Simulation summary

Calculations on Sb (P6₃/mmc, hexagonal) with DFT-PBE yield a unit cell volume of 54.59 Å³ and a number of atoms in the cell of 2.
Calculations on CaRb₄Br₆ (R3̄c, rhombohedral) with DFT (r2SCAN) yield a conventional cell volume (hexagonal axes) of 2505 Å³, a number of atoms in the cell of 66 and a volume per atom of 37.96 Å³.
Calculations on Ni₃O₄ (Fd3̄m, cubic) with r2SCAN+U yield a unit-cell volume (56 atoms) of 546.0 Å³.
Calculations on AlGaSrS₄ (P4/nbm, tetragonal) with DFT (r2SCAN) yield a cell volume V (Z = 2) of 333.3 Å³ and a volume per atom of 23.81 Å³.
Calculations on Sn₂Ti (Fddd, orthorhombic) with DFT (r2SCAN) yield a volume of the conventional unit cell (24 atoms) of 501.8 Å³ and a volume per atom of 20.91 Å³.
Calculations on NaRbTe₂ (P6₃/mmc, hexagonal) with r2SCAN+rVV10 yield a unit cell volume of 321.0 Å³, a number of formula units Z of 2 and a volume per atom of 40.13 Å³.
With DFT (r2SCAN), we obtain for La4Au9Al13 (P-6m2) a unit cell volume of 510.6 Å³, a number of formula units Z of 1 and a volume per atom of 19.64 Å³.
With HSE06+D3(BJ), we obtain for TiMoS2Te2 (P3m1) a unit cell volume of 123.0 Å³ and a number of atoms in the cell of 6.